Calculated properties

At the r2SCAN level, K3GdB6H24 [P21/c, No. 14] shows a convex hull distance ΔE_hull of 5 meV/atom, a cohesive energy (E_coh) of 3.32 eV/atom and a volumetric mass density of 1.69 g/cm^3.
At the r2SCAN+rVV10 level, CrSeS [P63mc, No. 186] shows a convex hull distance ΔE_hull of 202 meV/atom, a cohesive energy (E_coh) of 3.79 eV/atom and a volumetric mass density of 4.85 g/cm^3.
According to r2SCAN, ZnCePN [R-3m, No. 166] has a convex hull distance ΔE_hull of 0.0 meV/atom, a cohesive energy (E_coh) of 4.59 eV/atom and a volumetric mass density of 6.04 g/cm^3.
According to r2SCAN, pyrochlore Nb2Hg2O7 has a convex hull distance ΔE_hull of 0.0 meV/atom, a cohesive energy (E_coh) of 5.06 eV/atom, a volumetric mass density of 8.06 g/cm^3 and a formation energy with SOC of -1.995 eV/atom.
According to r2SCAN, normal spinel SnMg2O4 has a convex hull distance ΔE_hull of 37 meV/atom, a cohesive energy (E_coh) of 5.05 eV/atom, a volumetric mass density of 4.88 g/cm^3 and a formation energy with SOC of -2.471 eV/atom. In the lab, it shows a density of 4.864 g/cm³ (spinel, X-ray density).
According to r2SCAN+rVV10, GdLiNa2I6 [C2, No. 5] has a convex hull distance ΔE_hull of 8 meV/atom, a cohesive energy (E_coh) of 3.18 eV/atom, a volumetric mass density of 4.44 g/cm^3 and a formation energy with SOC of -1.476 eV/atom.
According to r2SCAN+rVV10, ordered ReSe0.5S1.5 [P-1, No. 2] has a convex hull distance ΔE_hull of 3 meV/atom, a cohesive energy (E_coh) of 5.27 eV/atom, a volumetric mass density of 7.93 g/cm^3 and a formation energy with SOC of -0.590 eV/atom.
According to r2SCAN+rVV10, SnCs2IBr5 [I4mm, No. 107] has a convex hull distance ΔE_hull of 7 meV/atom, a cohesive energy (E_coh) of 2.93 eV/atom, a volumetric mass density of 4.60 g/cm^3 and a formation energy with SOC of -1.385 eV/atom.